First-principles data

According to DFT (r2SCAN), Ge₂MnPt₉ (P4/mmm) has a Mn-site Vzz of 0.49 ×10²¹ V/m², an EFG asymmetry (Mn) of 0.19, an unsigned quadrupole coupling constant (QCC) of Mn of 3.90 MHz, a highest-frequency Mn NQR line of 1.16 MHz, a Ge-site Vzz of 0.09 ×10²¹ V/m² and an EFG asymmetry (Ge) of 0.36. According to r2SCAN+rVV10, MgF₂·2H₂O (C2/m) has a Mg-site Vzz of 0.97 ×10²¹ V/m², an EFG asymmetry (Mg) of 0.23, an unsigned quadrupole coupling constant (QCC) of Mg of 4.66 MHz, a highest-frequency Mg NQR line of 1.38 MHz, an O-site Vzz of -14.8 ×10²¹ V/m² and an EFG asymmetry (O) of 0.70. According to r2SCAN+U+rVV10, Cl₆InSnTi (C2) has an In-site Vzz of -2.24 ×10²¹ V/m², an EFG asymmetry (In) of 0.28, an unsigned quadrupole coupling constant (QCC) of In of 41.8 MHz, a highest-frequency In NQR line of 6.92 MHz, a Ti-site Vzz of 4.89 ×10²¹ V/m² and an EFG asymmetry (Ti) of 0.04. According to DFT (r2SCAN), GaPd₈ (I4/mmm) has a Ga-site Vzz of 0.11 ×10²¹ V/m², an EFG asymmetry (Ga) of 0.00, an unsigned quadrupole coupling constant (QCC) of Ga of 0.440 MHz and a highest-frequency Ga NQR line of 0.220 MHz. According to DFT (r2SCAN), Cr₄Pt₅Rh₄ (I4/m) has a Cr-site Vzz of 0.59 ×10²¹ V/m², an EFG asymmetry (Cr) of 0.91, an unsigned quadrupole coupling constant (QCC) of Cr of 2.16 MHz, a highest-frequency Cr NQR line of 1.22 MHz, a Rh-site Vzz of 2.00 ×10²¹ V/m² and an EFG asymmetry (Rh) of 0.15. According to r2SCAN+rVV10, BiInNa₂Te₄ (P2/m) has a Bi-site Vzz of 3.72 ×10²¹ V/m², an EFG asymmetry (Bi) of 0.01, an unsigned quadrupole coupling constant (QCC) of Bi of 38.0 MHz, a highest-frequency Bi NQR line of 6.33 MHz, an In-site Vzz of -0.63 ×10²¹ V/m² and an EFG asymmetry (In) of 0.49. At the DFT (r2SCAN) level, As₁₂CaRh₄ (Im3̄) shows a Ca-site Vzz of 0.00 ×10²¹ V/m², a Rh-site Vzz of -1.01 ×10²¹ V/m², an EFG asymmetry (Rh) of 0.00, an As-site Vzz of -11.7 ×10²¹ V/m², an EFG asymmetry (As) of 0.39 and an unsigned quadrupole coupling constant (QCC) of As of 87.7 MHz. At the DFT (r2SCAN) level, Au₂Cs₂Na (C2/c) shows a Cs-site Vzz of 7.80 ×10²¹ V/m², an EFG asymmetry (Cs) of 0.63, an unsigned quadrupole coupling constant (QCC) of Cs of 0.647 MHz, a highest-frequency Cs NQR line of 0.133 MHz, a Na-site Vzz of 0.85 ×10²¹ V/m² and an EFG asymmetry (Na) of 0.99. According to DFT (r2SCAN), S₆SnV₃ (P6₃22) has a Sn-site Vzz of -2.30 ×10²¹ V/m², an EFG asymmetry (Sn) of 0.09, a S-site Vzz of 2.87 ×10²¹ V/m², an EFG asymmetry (S) of 0.73, an unsigned quadrupole coupling constant (QCC) of S of 4.82 MHz and a highest-frequency S NQR line of 2.62 MHz. According to DFT (r2SCAN), CoPd₃Y₄ (Pmm2) has a Co-site Vzz of 3.28 ×10²¹ V/m², an EFG asymmetry (Co) of 0.11, an unsigned quadrupole coupling constant (QCC) of Co of 33.3 MHz and a highest-frequency Co NQR line of 7.13 MHz. According to DFT (r2SCAN), Ni₅RuZn₄ (P4/mmm) has a Ru-site Vzz of -1.10 ×10²¹ V/m², an EFG asymmetry (Ru) of 0.00, an unsigned quadrupole coupling constant (QCC) of Ru of 12.2 MHz and a highest-frequency Ru NQR line of 3.67 MHz. At the DFT (r2SCAN) level, As₃CaCu₄ (P4/mmm) shows a Ca-site Vzz of -0.14 ×10²¹ V/m², an EFG asymmetry (Ca) of 0.00, an unsigned quadrupole coupling constant (QCC) of Ca of 0.136 MHz, a highest-frequency Ca NQR line of 0.029 MHz, a Cu-site Vzz of 0.95 ×10²¹ V/m² and an EFG asymmetry (Cu) of 0.63. At the DFT (r2SCAN) level, AlGa₆Zn (C2/m) shows a Zn-site Vzz of 3.93 ×10²¹ V/m², an EFG asymmetry (Zn) of 0.22, an unsigned quadrupole coupling constant (QCC) of Zn of 11.6 MHz, a highest-frequency Zn NQR line of 3.45 MHz, an Al-site Vzz of 1.86 ×10²¹ V/m² and an EFG asymmetry (Al) of 0.55. According to DFT (r2SCAN), AlBa₂Ge₃Mg₄ (P4̄m2) has a Ba-site Vzz of 4.44 ×10²¹ V/m², an EFG asymmetry (Ba) of 0.71, an unsigned quadrupole coupling constant (QCC) of Ba of 25.4 MHz, a highest-frequency Ba NQR line of 13.7 MHz, an Al-site Vzz of -4.64 ×10²¹ V/m² and an EFG asymmetry (Al) of 0.00. At the DFT (r2SCAN) level, NbFeAs (Pnma) shows an As-site Vzz of 4.69 ×10²¹ V/m², an EFG asymmetry (As) of 0.27, an unsigned quadrupole coupling constant (QCC) of As of 35.2 MHz and a highest-frequency As NQR line of 17.8 MHz. According to r2SCAN+rVV10, Ba4PdP2 (I-42d) has a Ba-site Vzz of -7.60 ×10²¹ V/m², an EFG asymmetry (Ba) of 0.35, an unsigned quadrupole coupling constant (QCC) of Ba of 43.4 MHz, a highest-frequency Ba NQR line of 22.1 MHz, a P-site Vzz of -1.74 ×10²¹ V/m² and an EFG asymmetry (P) of 0.51. At the DFT (r2SCAN) level, Lu2GaSbO7 (Imma) shows a Ga-site Vzz of -5.98 ×10²¹ V/m², an EFG asymmetry (Ga) of 0.82, an unsigned quadrupole coupling constant (QCC) of Ga of 24.7 MHz, a highest-frequency Ga NQR line of 13.7 MHz, a Sb-site Vzz of 14.2 ×10²¹ V/m² and an EFG asymmetry (Sb) of 0.33. At the r2SCAN+rVV10 level, AgCl₅GaNa (C2/c) shows a Na-site Vzz of -1.62 ×10²¹ V/m², an EFG asymmetry (Na) of 0.45, an unsigned quadrupole coupling constant (QCC) of Na of 4.07 MHz, a highest-frequency Na NQR line of 2.10 MHz, an Ag-site Vzz of -12.3 ×10²¹ V/m² and an EFG asymmetry (Ag) of 0.69. At the DFT (r2SCAN) level, Ca₂IrO₆Ti (P2₁/c) shows a Ca-site Vzz of -2.01 ×10²¹ V/m², an EFG asymmetry (Ca) of 0.39, an unsigned quadrupole coupling constant (QCC) of Ca of 1.99 MHz, a highest-frequency Ca NQR line of 0.419 MHz, a Ti-site Vzz of -0.69 ×10²¹ V/m² and an EFG asymmetry (Ti) of 0.69. At the DFT (r2SCAN) level, Ag3ZnF6 (P21/c) shows a Zn-site Vzz of -4.17 ×10²¹ V/m², an EFG asymmetry (Zn) of 0.08, an unsigned quadrupole coupling constant (QCC) of Zn of 12.3 MHz and a highest-frequency Zn NQR line of 3.68 MHz. According to DFT (r2SCAN), Pd2PtAgB (P4/mmm) has an Ag-site Vzz of 1.68 ×10²¹ V/m² and an EFG asymmetry (Ag) of 0.00. At the DFT (r2SCAN) level, HfTiCo2Cu2Al2 (P-4m2) shows a Hf-site Vzz of -1.82 ×10²¹ V/m², an EFG asymmetry (Hf) of 0.50, an unsigned quadrupole coupling constant (QCC) of Hf of 149 MHz, a highest-frequency Hf NQR line of 31.0 MHz, a Ti-site Vzz of 0.62 ×10²¹ V/m² and an EFG asymmetry (Ti) of 0.00. At the r2SCAN+rVV10 level, C₃H₁₆N₂O₈P₂ (C2/c) shows a P-site Vzz of -3.82 ×10²¹ V/m², an EFG asymmetry (P) of 0.85, a N-site Vzz of 2.57 ×10²¹ V/m², an EFG asymmetry (N) of 0.46, an unsigned quadrupole coupling constant (QCC) of N of 1.27 MHz and a highest-frequency N NQR line of 1.10 MHz. According to DFT (r2SCAN), YIr2Al9 (I41/amd) has an Y-site Vzz of -2.50 ×10²¹ V/m² and an EFG asymmetry (Y) of 0.00.